Calculated properties

[DFT (r2SCAN)] ScHf2ZrN4 (P2/m): elastic constant (C11) = 482 GPa, elastic constant (C12) = 132 GPa, elastic constant (C13) = 154 GPa, elastic constant (C22) = 491 GPa, elastic constant (C23) = 156 GPa, elastic constant (C33) = 464 GPa
[hybrid DFT (HSE06)] Ag2Mo3O9(SeO3) (P21/c, monoclinic): calculated band gap = 2.7 eV
[r2SCAN+U+rVV10] MoO2 (R3m, rhombohedral): field gradient Vzz (Mo) = -2.39 ×10²¹ V/m², field gradient's asymmetry (Mo) = 0.00, quadrupole coupling size (Mo) = 1.27 MHz, highest NQR line (Mo) = 0.382 MHz
[LAK] ScTi2Al4 (I4/mmm, tetragonal), neutral hydrogen at an interstitial site (H(i)), 28-atom cell, from the pure elements (remark: doubtful: it includes the strain energy of another functional's geometry): formation energy = -0.4 eV
[DFT (r2SCAN)] LiLaOSe (P4/nmm): electron density of states mass = 0.67 m_e, effective density of conduction states at 300 K = 1.4e+19 per cm³, distance to the next conduction band = 0.15 eV, hole mass = 0.88 m_e, hole density of states mass = 2.4 m_e, effective density of valence states at 300 K = 9.3e+19 per cm³
[DFT (r2SCAN)] HfO2 (Pca21, orthorhombic), complex formed by a lanthanum dopant on a hafnium site and a silicon dopant on a hafnium site (La(Hf)–Si(Hf)): binding energy (positive if they attract) (La_Hf(-1) + Si_Hf(+1) → La_Hf–Si_Hf(0)) = 0.91 eV, binding energy (positive if they attract) (La_Hf(-1) + Si_Hf(0) → La_Hf–Si_Hf(-1)) = 0.70 eV
[DFT (r2SCAN)] CuMoO4-III (P-1): calculated least direct gap = 1.32 eV, calculated band gap with spin-orbit coupling = 1.23 eV
[DFT (r2SCAN)] CaRu3B2 (P6/mmm, hexagonal): unscreened plasma energy of free electrons = 4.69 eV, least unscreened plasma energy over polarisations = 3.75 eV, lowest plasmon = 10.19 eV, plasmonic quality −ε1/ε2 at 633 nm = 0.35, sunlight absorbed by an opaque piece = 39 %, daylight through a 10 nm film = 40 %
[DFT (r2SCAN)] CaGa2O4 (P21/m, monoclinic): energy above competing phases = 26 meV/atom
[Stillinger-Weber (force field)] ordered Cd0.6Hg0.4Se0.2Te0.8 (R3m, rhombohedral) (remark: without LO-TO splitting): highest zone-center phonon frequency = 235 cm⁻¹
[DFT (r2SCAN)] Ta9Zn2 (P-1, triclinic): bulk modulus = 182 GPa
[r2SCAN+D4] ScSbTe3 (Pnma): shear modulus = 14 GPa, Young's modulus = 36 GPa
[DFT (r2SCAN)] SrCa5S6 (C2/m, monoclinic): highest polar longitudinal frequency = 341 cm-1
[r2SCAN+U] Li4CuMn3(PO4)4 (Pm, monoclinic): field gradient Vzz (Cu) = 19.0 ×10²¹ V/m², field gradient's asymmetry (Cu) = 0.67, quadrupole coupling size (Cu) = 101 MHz, highest NQR line (Cu) = 54.4 MHz
[DFT (r2SCAN)] Cr6RuIr5 (Immm, orthorhombic): states at the Fermi level per eV per atom of its element (Cr 3d) = 1.21, states at the Fermi level per eV per atom of its element (Ru 4d) = 1.27, states at the Fermi level per eV per atom of its element (Ir 5d) = 0.84
[DFT (r2SCAN)] HfFe2Al10 (Cmcm, orthorhombic): absorption of a small sphere in water (400 to 700 nm) = 9.2 μm²/μm³, absorption of a small sphere in water (700 to 1350 nm) = 3.3 μm²/μm³
[DFT (PBEsol)] Ta2AlWN2 (P21/m, monoclinic): volume = 12 Å³ per atom
[r2SCAN+rVV10 with HSE06 band edges] Cmc21 Zn2PN3(100) on I4/mmm Ba2ZrO4(110): valence offset (film less substrate) = 1.17 eV, conduction offset (film less substrate) = 0.77 eV
[hybrid DFT (HSE06)] Rb4U3O8(AsO4)2 (P21/m, monoclinic): calculated band gap = 4.0 eV
[r2SCAN+rVV10] P42/mnm CoGa3(100) on Fm-3m Al(100): work of separation = 2.33 J/m², shortest distance across = 2.47 Å, contact potential = -0.15 eV
[DFT (r2SCAN)] Ag3Sc3ZrSe8 (R-3m, rhombohedral): energy above hull = 38 meV/atom, cohesive energy = 4.41 eV/atom, density = 5.61 g/cm³
[r2SCAN+rVV10] IrSe2F (R3m, rhombohedral): mean Bader charge (Ir) = 0.22 e, mean Bader charge (Se) = 0.20 e, mean Bader charge (F) = -0.62 e
[DFT (r2SCAN)] Hf5Si3 (I4/mcm, tetragonal): mean Bader charge (Hf) = 1.09 e, mean Bader charge (Si) = -1.82 e
[r2SCAN+SOC] CuMg2V2O8 (P21/c, monoclinic): orbital moments (spins along b, Cu) = 0.023 μB, orbital moments (spins along [4 0 −3], Cu) = 0.032 μB